DFT results

crystal	space group	theory	remark	result
ScRhPdSb	F-43m, #216	r2SCAN	-	volume of the conventional unit cell 273.3 Å³; number of atoms in the cell 16
RaCrAsO	P4/nmm, #129	r2SCAN+rVV10	-	unit-cell volume 194.2 Å³; number of formula units Z 2; volume per atom 24.28 Å³
LiHF₂	Pnnm, #58	r2SCAN	-	unit cell volume (Z = 2) 62.40 Å³; volume per atom 7.800 Å³
In₂TeO₆	P4₂/mnm, #136	r2SCAN	-	unit cell volume (18 atoms) 222.5 Å³
Ti₂Pt₆B	Fm-3m, #225	SevenNet-l3i5 (machine-learned potential)	-	volume of the unit cell (Z = 4) 545.8 Å³; volume per atom 15.16 Å³
SrLaMgSbO6	P21	r2SCAN	-	conventional cell volume 253.4 Å³; number of formula units Z 2
β-Er₂Si₂O₇	-	r2SCAN	-	unit cell volume (Z = 2) 279.6 Å³
MgAu₂SiS₄	I-42m, #121	r2SCAN	-	unit cell volume (16 atoms) 343.2 Å³; volume per atom 21.45 Å³
Sc₄CO₃	Pm-3m, #221	r2SCAN	-	conventional cell volume 91.04 Å³; number of formula units Z 1
cubanite (CuFe₂S₃)	Pnma, #62	PBEsol	it relaxed far from the starting structure	unit cell volume 356.4 Å³; number of atoms in the cell 24
CdSiN2	R3m	PBEsol	-	unit cell volume (hexagonal axes, Z = 3) 145.6 Å³; volume per atom 12.13 Å³
Mo4S2TeSe5	Pm	rVV10	-	unit cell volume 255.6 Å³; number of formula units Z 1
ordered SrS₀.₈Se₀.₂	C2/m, #12	HSE06	-	volume of the conventional unit cell (20 atoms) 563.7 Å³
ScTaNb₂Mn₂	Imm2, #44	PBEsol	-	unit cell volume (12 atoms) 190.5 Å³; volume per atom 15.88 Å³
CsCd2InCl6	Cmcm	r2SCAN+rVV10	-	unit cell volume 1080 Å³; number of formula units Z 4
KNb(BO3)2	R-3c	r2SCAN+rVV10	-	unit-cell volume (hexagonal axes) 735.6 Å³; number of atoms in the cell 60
NbMo3N4	P-6m2	PET-OMat-S (machine-learned potential)	-	cell volume 82.64 Å³; number of formula units Z 1
Rh₃Co₂Al₅	C2/m, #12	PET-OMat-S (machine-learned potential)	-	volume of the conventional unit cell 256.4 Å³; number of formula units Z 2
HfZr3S8	C2/m	LDA	-	unit cell volume (24 atoms) 430.5 Å³
Hf₂MoO₄(PO₄)₂	Pbcn, #60	r2SCAN	-	conventional cell volume 1055 Å³; number of atoms in the cell 68; volume per atom 15.52 Å³
MgSc₂SnO₆	R3, #146	rigid-ion Morse (force field)	-	volume of the unit cell (hexagonal axes, Z = 3) 347.9 Å³
MgZrCu₄	F-43m, #216	r2SCAN	-	unit cell volume (Z = 4) 343.7 Å³; volume per atom 14.32 Å³
Pt2AuTe6	P-31m	r2SCAN	-	cell volume V (9 atoms) 232.3 Å³
Nb₃AlC	Cmcm, #63	r2SCAN	-	cell volume V (20 atoms) 301.0 Å³